Calculated properties

Sc-Rh-Zn compound Sc5Rh4Zn [P4/mmm, tetragonal] / DFT (r2SCAN) / L* value 74 / a* 6 / b* (CIELAB color) 16 / CIELAB chroma 17
Rh-Pt-Cu compound RhPt2Cu [P4/mmm, tetragonal] / DFT (r2SCAN) / L* value 88 / a* 0.00 / b* (CIELAB color) 2 / CIELAB chroma 2
Zr-Ag-Al compound ZrAgAl [Pnma, orthorhombic] / DFT (r2SCAN) / L* value 77 / a* 2 / b* (CIELAB color) 3 / CIELAB chroma 3
FeSi-type PdAl / DFT (r2SCAN) / L* value 75 / a* 11 / b* (CIELAB color) 4 / CIELAB chroma 12